Within r2SCAN, Cu₁₄GeSi (Amm2) is found to have a ρλ along the worst axis of 11.8 ×10⁻¹⁶ Ω m².
Within r2SCAN, Mg₂AgZnGa (P2₁/m) is found to have a ρλ along the worst axis of 21.1 ×10⁻¹⁶ Ω m².
Pd₃Pt₄In (I4/mmm) was studied in r2SCAN, where its ρλ along the worst axis equals 16.3 ×10⁻¹⁶ Ω m² and its spin polarization of the current equals -1 %.
YHg3 (P63/mmc) was studied in r2SCAN, where its ρλ along the worst axis equals 14.4 ×10⁻¹⁶ Ω m².
Within r2SCAN, Ca₂Ni₄ZnSb₃ (P4̄m2) is found to have a ρλ along the worst axis of 23.6 ×10⁻¹⁶ Ω m².
Within r2SCAN, SrAuZn₁₁ (C2/m) is found to have a ρλ along the worst axis of 15.6 ×10⁻¹⁶ Ω m².
BaRhZn₄ (Pmma) was studied in r2SCAN, where its ρλ along the worst axis equals 26.2 ×10⁻¹⁶ Ω m².
LaRhGa₂ (P2₁/m) was studied in r2SCAN, where its ρλ along the worst axis equals 18.0 ×10⁻¹⁶ Ω m².
VW2MoCr (P21/m) was studied in r2SCAN, where its ρλ along the worst axis equals 10.4 ×10⁻¹⁶ Ω m².
Within r2SCAN, Mg₃Ag₄In (P4/mmm) is found to have a ρλ along the worst axis of 12.2 ×10⁻¹⁶ Ω m².
Within r2SCAN+rVV10, SrBi₃ (Immm) is found to have a ρλ along the worst axis of 35.1 ×10⁻¹⁶ Ω m².
AgAu2Sn2 (Immm) was studied in r2SCAN, where its ρλ along the worst axis equals 15.3 ×10⁻¹⁶ Ω m².
Within r2SCAN, Pd₁₂Cu₆Sn (R3̄) is found to have a ρλ along the worst axis of 20.4 ×10⁻¹⁶ Ω m².
Ru₅GaAl₆ (Immm) was studied in r2SCAN, where its ρλ along the worst axis equals 41.4 ×10⁻¹⁶ Ω m².
Ir₃Zn₂Si (Cmmm) was studied in r2SCAN, where its ρλ along the worst axis equals 17.7 ×10⁻¹⁶ Ω m².
Ba2CaPt9 (R-3m) was studied in r2SCAN, where its ρλ along the worst axis equals 28.8 ×10⁻¹⁶ Ω m².
Within r2SCAN, V₃W₂ (C2/m) is found to have a ρλ along the worst axis of 7.51 ×10⁻¹⁶ Ω m².
LaHfTaN3 (P21/m) was studied in r2SCAN, where its ρλ along the worst axis equals 45.2 ×10⁻¹⁶ Ω m².
PdCuSb₂ (P3̄m1) was studied in r2SCAN, where its ρλ along the worst axis equals 13.2 ×10⁻¹⁶ Ω m².
La₂Pd₅Zn (I4mm) was studied in r2SCAN, where its ρλ along the worst axis equals 30.6 ×10⁻¹⁶ Ω m².
Within r2SCAN, Lu₂Cu₂In (P4/mbm) is found to have a ρλ along the worst axis of 17.6 ×10⁻¹⁶ Ω m².
Y₃Rh₂In₄ (P6̄) was studied in r2SCAN, where its ρλ along the worst axis equals 39.5 ×10⁻¹⁶ Ω m².
Within r2SCAN, La₂GeSi (Amm2) is found to have a ρλ along the worst axis of 26.7 ×10⁻¹⁶ Ω m².
Within r2SCAN, MgZr3N4 (I4/mmm) is found to have a ρλ along the worst axis of 21.5 ×10⁻¹⁶ Ω m².